DFT results

PET-OMAD-S (machine-learned potential) predicts that IrKSe2 (R-3m, No. 166) has a volume of the conventional unit cell (hexagonal axes, Z = 3) of 266.3 Å³.
vdW-DF-C09 predicts that NiPt (R-3m, No. 166) has a cell volume V (hexagonal axes) of 78.71 Å³ and a number of formula units Z of 3.
SevenNet-l3i5 (machine-learned potential) gives wurtzite CSi a cell volume V of 42.00 Å³ and a number of atoms in the cell of 4.
r²SCAN gives InN4TaZr (Ima2, No. 46) a conventional cell volume of 372.1 Å³ and a number of formula units Z of 4.
r2SCAN+rVV10 gives BiLa3S6 (Pmn21, No. 31) a cell volume of 492.6 Å³, a number of formula units Z of 2 and a volume per atom of 24.63 Å³.
GGA-PBEsol gives Ba7KNb4O24Sc4 (P-43m, No. 215) a cell volume V of 548.0 Å³, a number of formula units Z of 1 and a volume per atom of 13.70 Å³.
RPBE predicts that Ba2LaNbO6 (Fm-3m, No. 225) has a volume of the conventional unit cell (40 atoms) of 688.0 Å³.
GGA-PBEsol gives Al3As2GaNP (Cm, No. 8) a unit-cell volume of 295.3 Å³, a number of atoms in the cell of 16 and a volume per atom of 18.46 Å³.
r2SCAN+rVV10 predicts that Cl4KMo (P-1, No. 2) has a cell volume of 307.7 Å³ and a number of atoms in the cell of 12.
r2SCAN+D3(BJ) predicts that S2Se4Sn3 (C2/m, No. 12) has a cell volume (18 atoms) of 455.7 Å³.
GGA-PBEsol predicts that Ag2CuAsSe4 (I-4) has a volume of the unit cell (Z = 2) of 378.1 Å³ and a volume per atom of 23.63 Å³.
HSE12 gives Pd5In2Cu (I4/mmm) a unit cell volume (Z = 2) of 251.3 Å³.